Crystal; Space group; Theory; Result
B2 C1 Pd2 Sr1; I4/mmm, tetragonal; r²SCAN; "ε_2 at 3 eV excluding the intraband (Drude) term 15; ε_2 at 5 eV excluding the intraband (Drude) term 4.5"
Cu4 Hf1 Zn4; I4/mmm, tetragonal; r²SCAN; "ε_2 at 3 eV excluding the intraband (Drude) term 12; ε_2 at 5 eV excluding the intraband (Drude) term 8.3"
Zr4BiAsP2; P-6m2; r²SCAN; "ε_2 at 0.5 eV excluding the intraband (Drude) term 60; ε_2 at 0.75 eV excluding the intraband (Drude) term 43; ε_2 at 1 eV excluding the intraband (Drude) term 34; ε_2 at 1.25 eV excluding the intraband (Drude) term 28; ε_2 at 1.5 eV excluding the intraband (Drude) term 23; ε_2 at 2 eV excluding the intraband (Drude) term 20"
C1 Pb1 Tm3; Pm-3m, cubic; r²SCAN; "ε_2 at 3 eV excluding the intraband (Drude) term 11; ε_2 at 5 eV excluding the intraband (Drude) term 5.9"
CaMgPt2Ga2; P-3m1; r²SCAN; "ε_2 at 0.5 eV excluding the intraband (Drude) term 18; ε_2 at 0.75 eV excluding the intraband (Drude) term 21; ε_2 at 1 eV excluding the intraband (Drude) term 22; ε_2 at 1.25 eV excluding the intraband (Drude) term 11; ε_2 at 1.5 eV excluding the intraband (Drude) term 12; ε_2 at 2 eV excluding the intraband (Drude) term 12"
Sr3Ni3Ga4; R3m; r²SCAN; "ε_2 at 3 eV excluding the intraband (Drude) term 8.8; ε_2 at 5 eV excluding the intraband (Drude) term 4.8"
MgPt6Zn8; R-3; r²SCAN; "ε_2 at 3 eV excluding the intraband (Drude) term 9.2; ε_2 at 5 eV excluding the intraband (Drude) term 4.8"
Ba7Ru4O15Br2; R-3m; r²SCAN; "ε_2 at 0.5 eV excluding the intraband (Drude) term 0.50; ε_2 at 0.75 eV excluding the intraband (Drude) term 0.67; ε_2 at 1 eV excluding the intraband (Drude) term 1.6; ε_2 at 1.25 eV excluding the intraband (Drude) term 2.5; ε_2 at 1.5 eV excluding the intraband (Drude) term 3.4; ε_2 at 2 eV excluding the intraband (Drude) term 0.41"
Au2 Ca1 Hf1; P4/mmm, tetragonal; r²SCAN; "ε_2 at 0.5 eV excluding the intraband (Drude) term 42; ε_2 at 0.75 eV excluding the intraband (Drude) term 18; ε_2 at 1 eV excluding the intraband (Drude) term 21; ε_2 at 1.25 eV excluding the intraband (Drude) term 16; ε_2 at 1.5 eV excluding the intraband (Drude) term 8.6; ε_2 at 2 eV excluding the intraband (Drude) term 11"
Ga2 Mg4 N1; I4_1/amd, tetragonal; r²SCAN; "ε_2 at 0.5 eV excluding the intraband (Drude) term 7.7; ε_2 at 0.75 eV excluding the intraband (Drude) term 12; ε_2 at 1 eV excluding the intraband (Drude) term 15; ε_2 at 1.25 eV excluding the intraband (Drude) term 19; ε_2 at 1.5 eV excluding the intraband (Drude) term 25; ε_2 at 2 eV excluding the intraband (Drude) term 26"
Ge4 Rh1 Sr2 Zn3; P-4m2, tetragonal; r²SCAN; "ε_2 at 0.5 eV excluding the intraband (Drude) term 69; ε_2 at 0.75 eV excluding the intraband (Drude) term 40; ε_2 at 1 eV excluding the intraband (Drude) term 35; ε_2 at 1.25 eV excluding the intraband (Drude) term 20; ε_2 at 1.5 eV excluding the intraband (Drude) term 14; ε_2 at 2 eV excluding the intraband (Drude) term 9.2"
Ni3 Sn4 U3; I-43d, cubic; r²SCAN; "ε_2 at 0.5 eV excluding the intraband (Drude) term 58; ε_2 at 0.75 eV excluding the intraband (Drude) term 44; ε_2 at 1 eV excluding the intraband (Drude) term 37; ε_2 at 1.25 eV excluding the intraband (Drude) term 32; ε_2 at 1.5 eV excluding the intraband (Drude) term 25; ε_2 at 2 eV excluding the intraband (Drude) term 17"